Calculated properties

crystal & space group & method & remark & average volume per atom [Å3/atom] \\
\hline
Mg₃Ga₇ intermetallic & C2/m & r²SCAN & - & 18.0 \\
Ni₂FeSe₃ (nickel iron selenide) & P2₁/m & r2SCAN+rVV10 & - & 17.9 \\
Na₃Mn₂ZrTe₆ (sodium manganese zirconium telluride) & C2/m & r2SCAN+rVV10 & - & 27.7 \\
CdBe₃Se₄ (cadmium beryllium selenide) & Pna2₁ & r2SCAN+rVV10 & - & 19.4 \\
Ba2IrZnO6 & Fm-3m & PBEsol & not the ground state & 13.0 \\
C₂O₆Ta & P1̄ & r2SCAN+rVV10 & - & 13.3 \\
TiTa2W & Immm & EAM (force field) & - & 17.3 \\
SrB2C2 & I4/mcm & r²SCAN & - & 11.9 \\
ZrMoO4 & I41/amd & HSEsol & - & 10.1 \\
CuAg & P21/m & HISS & - & 15.0 \\
CsAcF₄ (cesium actinium fluoride) & P4/mmm & r²SCAN & - & 21.1 \\
AsIn₄P₂Sb & I4̄2m & GFN1-xTB (tight binding) & - & 28.6 \\
YAuOS & Cmme & LDA & - & 16.7 \\
Na₂NpI₈ (sodium neptunium iodide) & C2/m & r2SCAN+rVV10 & - & 43.2 \\
C₂HfN₂Ta₃ & P3m1 & MACE-MPA-0 (machine-learned potential) & - & 11.4 \\
CSeTi₃ & Cmcm & r²SCAN & - & 13.8 \\